First-principles data

Within r²SCAN, La₁₅GdO₂₄ in C2 is found to have a conventional cell volume of 1459 Å³ and a number of formula units Z of 2.
In2Ga2PSb3 in Amm2 was studied in PBEsol, where its volume of the conventional unit cell equals 466.6 Å³ and its number of formula units Z equals 2.
Within LDA, rock-salt PbSe in Fm3̄m is found to have a conventional cell volume (8 atoms) of 219.8 Å³ and a volume per atom of 27.48 Å³.
WP in P-6m2 was studied in r²SCAN, where its unit cell volume equals 28.95 Å³ and its number of atoms in the cell equals 2.
CuNiPtO₄ in Imma was studied in r2SCAN+U, where its unit-cell volume (Z = 4) equals 304.6 Å³.
La2FeIrO6 in P21/c was studied in r2SCAN+U, where its unit cell volume (20 atoms) equals 249.2 Å³.
Within PET-OMAD-S (machine-learned potential), Ag2InGaS4 in C2/m is found to have a volume of the conventional unit cell of 347.9 Å³, a number of formula units Z of 2 and a volume per atom of 21.74 Å³.
Within MACE-MPA-0 (machine-learned potential), beta-NiZn in Pm3̄m is found to have a volume of the unit cell (Z = 1) of 24.14 Å³.
CaNbF₆ in R3̄m was studied in r²SCAN, where its volume of the conventional unit cell (hexagonal axes) equals 453.4 Å³, its number of formula units Z equals 3 and its volume per atom equals 18.89 Å³.
Within HSE06, TaW₇ in I4/mmm is found to have a unit cell volume (Z = 2) of 256.6 Å³ and a volume per atom of 16.04 Å³.
NiO₂ in I4₁/amd was studied in r2SCAN+rVV10, where its conventional cell volume equals 116.9 Å³ and its number of atoms in the cell equals 12.
Within MACE-MPA-0 (machine-learned potential), SmAgPb in Cmc2₁ is found to have a unit-cell volume of 311.1 Å³ and a number of atoms in the cell of 12.
Sc₆SbSe₂S₃ in C2/m was studied in r²SCAN, where its unit cell volume equals 474.7 Å³ and its number of atoms in the cell equals 24.
GeSiCSn in Pmm2 was studied in r²SCAN, where its cell volume V (8 atoms) equals 147.1 Å³ and its volume per atom equals 18.39 Å³.
Within r²SCAN, Sc₂NiPtSb₂ in P4̄m2 is found to have a cell volume V (Z = 1) of 120.9 Å³.
Pb₃SeTe₂ in P3̄m1 was studied in PBEsol, where its conventional cell volume (Z = 1) equals 190.0 Å³.
Within PBEsol, Fe₂P₂O₇ in P2₁/c is found to have a volume of the conventional unit cell of 238.2 Å³ and a number of formula units Z of 2.
LuFeO₃ orthoferrite was studied in HSEsol, where its unit cell volume (Z = 4) equals 213.4 Å³.
Within r2SCAN+U, Cs2KNiF6 in I4/mmm is found to have a volume of the conventional unit cell of 355.4 Å³ and a number of formula units Z of 2.
Pd2HfGa in Fm-3m was studied in vdW-DF2, where its unit-cell volume equals 287.8 Å³ and its number of formula units Z equals 4.
Within SevenNet-0+D3(BJ) (machine-learned potential), Pb2ZrTiO6 in P21/c is found to have a cell volume V (20 atoms) of 265.4 Å³.
MnFeNi₆ in Fm3̄m was studied in PET-OMat-S (machine-learned potential), where its volume of the conventional unit cell equals 356.8 Å³ and its number of formula units Z equals 4.
Within PBEsol, NiIn₃AuAg in I4/mmm is found to have a cell volume (24 atoms) of 444.3 Å³.
Within HSE06, Cs₂CdGeO₄ in I4̄ is found to have a volume of the conventional unit cell of 317.2 Å³ and a number of atoms in the cell of 16.